First-principles data

## film of rhombohedral Bi2Te3(0001) on cubic GaN(110)
r2SCAN+rVV10 with HSE06 band edges results
conduction band offset E_c(Bi2Te3) − E_c(GaN): -1.97 eV

## film of rhombohedral TlBiTe2(10-14) on cubic K2PdCl6(110)
r2SCAN+rVV10 with HSE06 band edges results
conduction band offset E_c(TlBiTe2) − E_c(K2PdCl6): 0.09 eV

## film of cubic BP(100) on cubic GaN(100), fit 2
r2SCAN+rVV10 with HSE06 band edges results
remark: this method missed its lab check
conduction band offset E_c(BP) − E_c(GaN): 0.94 eV

## film of tetragonal CuInSe2(110) on chalcopyrite CuAlTe2(110)
r2SCAN+rVV10 with dielectric-dependent hybrid r2SCAN band edges results
remark: this method missed its lab check
conduction band offset E_c(CuInSe2) − E_c(CuAlTe2): -1.66 eV

## film of cubic Ge(110) on cubic AlAs(110)
r2SCAN+rVV10 with HSE06 band edges results
remark: this method missed its lab check
conduction band offset E_c(Ge) − E_c(AlAs): -0.01 eV
observed: the interface of Ge with AlAs: conduction band offset = 0.55 eV (AlAs's edge is the higher, 300 K)

## I-42d ZnSnAs2(100) on I-42d CdSnAs2(100), fit 2
hybrid DFT (HSE06) results
remark: not checked against measurements
conduction band offset E_c(ZnSnAs2) − E_c(CdSnAs2): 0.46 eV